DFT results

DFT-r2SCAN run on ordered VW0.5Mo1.5 (Cmmm) finished: elastic constant C44 = 87.6 GPa, elastic constant C55 = 150 GPa, elastic constant C66 = 81.9 GPa
r²SCAN+U run on CrVMoO7 (P-1), (010) surface, ending in O over CrO2 finished: out-of-plane displacement of outer oxygen atoms (positive away from the slab centre) = -0.15 angstrom
r²SCAN+rVV10 run on tetragonal InGaSb2(100) [zincblende (110)]/rhombohedral KLaO2(10-14) finished: work of separation W_sep = 0.487 J/m², shortest nearest-neighbour distance across the interface = 2.12 angstrom, interfacial dipole energy = 1.68 eV
DFT-r2SCAN run on Zr2Ga (I4/mcm) finished: rms vibrational amplitude of zirconium in the c direction at 298 K = 0.077 angstrom, r.m.s. amplitude of thermal vibration of Zr transverse to the c-axis at T = 298 K = 0.075 angstrom, rms vibrational amplitude of gallium in the c direction at 298 K = 0.075 angstrom, r.m.s. amplitude of thermal vibration of Ga transverse to the c-axis at T = 298 K = 0.078 angstrom
r²SCAN + spin-orbit coupling run on Zr2Pd2AlSb (I-42d), electrons (remark: The undoped crystal's own electrons and holes change the coefficient by 10 μV/K or more up to 10¹⁸ per cm³ at 600 K and up to 10¹⁹ at 900 K, and the second set's often at heavier doping and lower temperature too. Those values hang on the gap, and on giving electrons and holes the same relaxation time. HSE06 gives these bands a gap of 0.79 eV) finished: thermopower at 300 K for a doping level of 1e+18 cm⁻³ = -548 μV K⁻¹, thermopower at 300 K for a doping level of 1e+19 cm⁻³ = -354 μV K⁻¹, thermopower at 300 K for a doping level of 1e+20 cm⁻³ = -179 μV K⁻¹, thermopower at 300 K for a doping level of 1e+21 cm⁻³ = -47 μV K⁻¹
DFT-r2SCAN run on Y2Pd6Sn (P-3m1) finished: unscreened Drude plasma energy = 4.09 eV, minimum unscreened ħω_p over polarizations = 3.10 eV, first (lowest) plasmon energy = 10.09 eV, solar absorptance of an opaque sample = 41 %, luminous transmittance of a 10 nm thick film = 22 %, hyperbolic spectral bandwidth Δ(ħω) = 0.00 eV
DFT-r2SCAN run on LiIn2 (Immm) finished: E_p,mid/E_p,max of the three principal plasma energies = 0.80, solar absorptance of a flat surface = 28 %, visible light transmission (VLT) at 10 nm film thickness = 12 %, quasi-static Q_LSPR (−ε_1/ε_2) at 633 nm = 0.00, reflectance at 633 nm = 65 %, polarization contrast in reflectance at 633 nm = 22 points
DFT-r2SCAN run on Sr2Mn2OSe2F2 (I4/mmm) finished: ΔE_hull = 0.0 meV per atom, cohesion energy = 4.77 eV per atom, volumetric mass density = 5.10 g/cc